Task: estimate the r2SCAN result for MnPdAl in P63/mmc.
Answer: cell volume (6 atoms) 88.80 Å³

Q: What does r2SCAN+rVV10 give for C24H20I8N2 in P-1, #2?
A: The volume of the conventional unit cell (54 atoms) is 772.7 Å³.

Task: estimate the r2SCAN+rVV10 result for lithium thallium mercury iodide (LiTlHg2I6) in R-3, #148.
Answer: unit cell volume (hexagonal axes, Z = 3) 1190 Å³ and volume per atom 39.66 Å³

Q: What does r2SCAN+rVV10 give for cesium barium iodide (Cs2Ba4I9) in P-1, #2?
A: The cell volume is 1410 Å³ and the number of formula units Z is 2.